First-principles data

[r2SCAN] KLa₅Bi₂Se₆ [C2, monoclinic]: cell volume V (28 atoms) = 833.3 Å³
[r²SCAN+rVV10] Cd₇P₂O₄S₆F₄ [P4̄, tetragonal]: cell volume V = 453.3 Å³, number of atoms in the cell = 23
[r²SCAN+D4] BIBO (BiB₃O₆): cell volume V = 219.8 Å³, number of formula units Z = 2, volume per atom = 10.99 Å³
[LDA] YLaSi2O7 [C2]: cell volume V (22 atoms) = 293.2 Å³